Task: estimate the r2SCAN+rVV10 result for C12H12Br4N2O4 (C2/c).
Answer: energy offset between the first and second valence bands 0.03 eV

Task: estimate the r2SCAN+rVV10 result for Ba6Rh2PBr3 (C2/m).
Answer: energy offset between the first and second valence bands 0.31 eV

Q: What does r²SCAN give for BaGaAlO₄ (C2, monoclinic)?
A: The energy offset between the first and second valence bands is 0.11 eV.

Q: What does r2SCAN+rVV10 give for C₆H₁₁NO₃S (C2, monoclinic)?
A: The energy offset between the first and second valence bands is 0.24 eV.

Q: What does r²SCAN give for YTa3O9 (P21/m)?
A: The energy offset between the first and second valence bands is 0.00 eV.

Q: What does r²SCAN give for K₂PmTbO₄ (P2/m, monoclinic)?
A: The energy offset between the first and second valence bands is 0.00 eV.

Task: estimate the r2SCAN+rVV10 result for BaCdPoO (P63mc).
Answer: energy offset between the first and second valence bands 0.00 eV

Task: estimate the r²SCAN result for LiBiHgF6 (P-31c).
Answer: energy offset between the first and second valence bands 0.38 eV

Q: What does r2SCAN+rVV10 give for Sn₃TeS₈ (R3̄m, rhombohedral)?
A: The energy offset between the first and second valence bands is 0.81 eV.

Q: What does r²SCAN give for AgSnSeF (P4/nmm, tetragonal)?
A: The energy offset between the first and second valence bands is 0.56 eV.

Task: estimate the r²SCAN result for K₂Be₃SiAs₄ (C222, orthorhombic).
Answer: energy offset between the first and second valence bands 0.00 eV

Task: estimate the r²SCAN result for Ti₂RuPdSb₂ (I4̄2d, tetragonal).
Answer: energy offset between the first and second valence bands 0.00 eV

Task: estimate the r2SCAN+rVV10 result for C₁₂H₈Cl₂N₄Pd (P2₁/c, monoclinic).
Answer: energy offset between the first and second valence bands 0.00 eV

Task: estimate the r2SCAN+rVV10 result for C₂₃H₁₆ (P1̄, triclinic).
Answer: energy offset between the first and second valence bands 0.01 eV

Q: What does r2SCAN+rVV10 give for KSnBr3 (Cmcm)?
A: The energy offset between the first and second valence bands is 0.65 eV.

Task: estimate the r2SCAN+rVV10 result for Rb3LaCl6 (R-3).
Answer: energy offset between the first and second valence bands 0.00 eV

Q: What does r²SCAN give for Li2ZnSnF6 (R3)?
A: The energy offset between the first and second valence bands is 2.24 eV.

Q: What does r2SCAN+rVV10 give for C₇H₆Cl₂N₂S (P1̄, triclinic)?
A: The energy offset between the first and second valence bands is 0.05 eV.